Computed values

Calculations on Ni$_{2}$PtAl$_{5}$ (space group Imm2) with HSE yield a volume of the conventional unit cell of 214.5 Å³, a number of atoms in the cell of 16 and a volume per atom of 13.41 Å³.
With r²SCAN+rVV10, we obtain for Li$_{2}$ZrP$_{2}$ (space group P$\bar{3}$m1) a volume of the conventional unit cell (5 atoms) of 84.65 Å³.
Calculations on Sc2B (space group P42/mnm) with r²SCAN yield a volume of the conventional unit cell of 117.4 Å³ and a number of formula units Z of 2.
With r²SCAN, we obtain for Cu$_{2}$GaGe (space group P3m1) a volume of the conventional unit cell of 1231 Å³ and a number of formula units Z of 20.